DFT results

Y-Ni-Bi compound Y₅Ni₂Bi (space group I4/mcm)
functional: r²SCAN
mean linear expansion coefficient α at 100 K: 13.4 10⁻⁶/K
mean linear expansion coefficient α at 200 K: 15.4 10⁻⁶/K
mean linear expansion coefficient α at 400 K: 16.2 10⁻⁶/K
mean linear expansion coefficient α at 500 K: 16.5 10⁻⁶/K
mean linear expansion coefficient α at 700 K: 16.8 10⁻⁶/K

Fe2P-type Ni₂P
functional: r²SCAN
mean linear expansion coefficient α at 100 K: 10.1 10⁻⁶/K
mean linear expansion coefficient α at 200 K: 14.2 10⁻⁶/K
mean linear expansion coefficient α at 300 K: 15.6 10⁻⁶/K
mean linear expansion coefficient α at 400 K: 16.2 10⁻⁶/K
mean linear expansion coefficient α at 500 K: 16.5 10⁻⁶/K
expt.: linear thermal expansion coefficient = 15.05 10⁻⁶/K (300 to 1073 K)

La-Pd-In compound LaPdIn (space group P6̄2m)
functional: r²SCAN
mean linear expansion coefficient α at 100 K: 12.4 10⁻⁶/K
mean linear expansion coefficient α at 200 K: 14.1 10⁻⁶/K
mean linear expansion coefficient α at 300 K: 14.4 10⁻⁶/K
mean linear expansion coefficient α at 400 K: 14.6 10⁻⁶/K
mean linear expansion coefficient α at 500 K: 14.7 10⁻⁶/K
mean linear expansion coefficient α at 700 K: 14.8 10⁻⁶/K

ε-Fe2N-type W₂C
functional: r²SCAN
mean linear expansion coefficient α at 100 K: 3.6 10⁻⁶/K
mean linear expansion coefficient α at 200 K: 4.8 10⁻⁶/K
mean linear expansion coefficient α at 300 K: 5.5 10⁻⁶/K
mean linear expansion coefficient α at 400 K: 5.9 10⁻⁶/K
mean linear expansion coefficient α at 500 K: 6.1 10⁻⁶/K
mean linear expansion coefficient α at 700 K: 6.4 10⁻⁶/K
expt.: W2C (phase not stated): linear thermal expansion coefficient = 5.8 10⁻⁶/K (290 to 543 K)

ordered Mg₀.₇₅Cd₀.₂₅O (space group Pmn2₁)
functional: r²SCAN
mean linear expansion coefficient α at 200 K: 2.9 10⁻⁶/K
mean linear expansion coefficient α at 300 K: 4.9 10⁻⁶/K
mean linear expansion coefficient α at 400 K: 6.0 10⁻⁶/K
mean linear expansion coefficient α at 500 K: 6.6 10⁻⁶/K
mean linear expansion coefficient α at 700 K: 7.2 10⁻⁶/K
mean linear expansion coefficient α at 1000 K: 7.5 10⁻⁶/K

TaAs (space group I41md)
functional: r²SCAN
mean linear expansion coefficient α at 1000 K: 6.5 10⁻⁶/K
mean linear expansion coefficient α at 1300 K: 6.6 10⁻⁶/K

scandium platinum silicide (ScPtSi) (space group Pnma)
functional: r²SCAN
mean linear expansion coefficient α at 100 K: 5.1 10⁻⁶/K
mean linear expansion coefficient α at 200 K: 7.9 10⁻⁶/K
mean linear expansion coefficient α at 300 K: 8.8 10⁻⁶/K
mean linear expansion coefficient α at 400 K: 9.1 10⁻⁶/K
mean linear expansion coefficient α at 500 K: 9.3 10⁻⁶/K
mean linear expansion coefficient α at 700 K: 9.5 10⁻⁶/K

BaNb4O6 (space group P4/mmm)
functional: r²SCAN
mean linear expansion coefficient α at 100 K: 3.1 10⁻⁶/K
mean linear expansion coefficient α at 200 K: 5.4 10⁻⁶/K
mean linear expansion coefficient α at 300 K: 6.6 10⁻⁶/K
mean linear expansion coefficient α at 400 K: 7.3 10⁻⁶/K
mean linear expansion coefficient α at 500 K: 7.6 10⁻⁶/K
mean linear expansion coefficient α at 700 K: 7.9 10⁻⁶/K